{"formula": "YPoCl", "sg": "No. 63", "xc": "r²SCAN+rVV10", "unit cell volume [Å³]": 391.7, "number of atoms in the cell": 12}
{"formula": "Nb7S12F", "sg": "P31m", "xc": "r²SCAN+rVV10", "unit cell volume (80 atoms) [Å³]": 1758}
{"formula": "orthorhombic Ti3Sn", "xc": "r²SCAN+rVV10", "unit cell volume (Z = 4) [Å³]": 282.7}
{"formula": "Tl2ZnCl4", "sg": "P21/c", "xc": "r²SCAN+rVV10", "unit cell volume (Z = 4) [Å³]": 777.0}